DFT results

crystal; space group; case; functional; remark; result
Pd4S (100)/ZnO (11-20); -; -; r²SCAN+rVV10; this method failed a lab check: work of separation; work of separation 1.80 J/m²
Ba1 Mn3 O38 Ti18; P-1; -; r²SCAN+U; -; "mean Bader basin volume (Ba) 21.0 Å³; mean Bader basin volume (Mn) 10.9 Å³; mean Bader basin volume (Ti) 7.1 Å³; mean Bader basin volume (O) 12.6 Å³"
As1 Be1 Li1; P4/nmm; -; r²SCAN + SOC; -; r2SCAN gap with the coupling 1.33 eV
K2TbTmO4; P2/m; -; r2SCAN meta-GGA; -; "electron mass (at 8° from [10−1]) 0.61 m_e; electron mass (at 13° from [101]) 0.75 m_e; electron mass (along b) 0.76 m_e"
Bi1 Sb1 Se1 Te2; R3m; -; PET-OMat-S+D3(BJ) (machine-learned potential); -; lowest optical phonon at the zone centre (negative if imaginary) 20.29 cm⁻¹
Ca1 Mn4 Se8; R-3m; -; r2SCAN meta-GGA; -; "mean Bader basin volume (Ca) 14.5 Å³; mean Bader basin volume (Mn) 10.7 Å³; mean Bader basin volume (Se) 32.8 Å³"
InSn2Te3; C2/m; -; HSE06 hybrid DFT; -; calculated band gap 0.00 eV
Mg3Sb2 (10-11) covered by cubic GaN (110); -; -; r²SCAN+rVV10 with HSE06 band edges; -; "valence offset (film less substrate) -2.21 eV; conduction offset (film less substrate) 0.28 eV"
As1 Br2 Y2; R-3m; -; vdW-DF3-opt2; -; formation energy -1.69 eV/atom
Se1 Te1 W1; C2/m; -; r²SCAN+rVV10; -; resistivity times mean free path along worst axis 133 ×10⁻¹⁶ Ω m²
Ag2 Cs3 F9 Pb1; P-3m1; -; r2SCAN meta-GGA; -; sizes of spin moments (with spin-orbit coupling, Ag) 0.28 μB
C1 Sc5 Se5; C2/m; -; r2SCAN meta-GGA; -; "electrons per atom (filled shells, Sc 3d) 1.7; electrons per atom (filled shells, C 2p) 3.5; band centre from the Fermi level (filled shells, C 2p) -2.46 eV; electrons per atom (filled shells, Se 4p) 4.7; band centre from the Fermi level (filled shells, Se 4p) -3.96 eV"
BiAgSeTe; R-3m; -; MACE-MPA-0+D3(BJ) (machine-learned potential); -; "elastic constant C44 12.57 GPa; Poisson's ratio (Hill average) 0.359; longitudinal speed of sound in a polycrystal 2.584 km/s; transverse speed of sound in a polycrystal 1.212 km/s; elastic Debye temperature 133.5 K"
NbNiAg; P63/mmc; -; MACE-MPA-0 (machine-learned potential); -; lowest optical phonon at the zone centre (negative if imaginary) 51.22 cm⁻¹
amorphous Ge22Sb22Te56 (at.%); -; -; r²SCAN with HSE06's shift; a learned potential made the glass; refractive index at 1550 nm 4.992
Nb5 O9 Sr2(001) slab; P4/mmm; top layer a half-occupied layer of Sr, then 2 O; r2SCAN meta-GGA; -; work function 2.94 eV
Au2 Li1; Fd-3m; -; HSE06 hybrid DFT; -; formation energy -0.32 eV/atom
Cu1 Ni5 Si4; P4/mmm; -; DFT (PBEsol); -; formation energy -0.40 eV/atom
Ge2 O7 Yb2; Fd-3m; -; r2SCAN meta-GGA; -; "field gradient Vzz (Ge) 1.87 ×10²¹ V/m²; field gradient's asymmetry (Ge) 0.00; quadrupole coupling size (Ge) 8.87 MHz; highest NQR line (Ge) 1.48 MHz"
C1 N1 Th2; R-3m; -; DFT-LDA; -; "shear modulus 86 GPa; Young's modulus 221 GPa"
In(101) on HfO2(101) (tetragonal zirconia structure); -; -; r²SCAN+rVV10; this method failed a lab check: a work of adhesion's change between two substrates; "work of separation 0.540 J/m²; work of adhesion (at most twice the metal's surface energy) 0.537 J/m²; contact angle 87.7 degrees"
Na3 Pu3 S8 Te1; R-3m; -; HSE06 hybrid DFT; -; calculated band gap 2.01 eV
ScVIr2Sb2; Pmn21; -; r2SCAN meta-GGA; -; "mean Bader basin volume (Sc) 10.8 Å³; mean Bader basin volume (V) 11.1 Å³; mean Bader basin volume (Ir) 24.6 Å³; mean Bader basin volume (Sb) 23.1 Å³"
NiPt3Zn4; I4/mmm; -; r2SCAN meta-GGA; -; "reflectance (450 nm) 51 %; reflectance (550 nm) 58 %; reflectance (633 nm) 60 %; reflectance (650 nm) 61 %"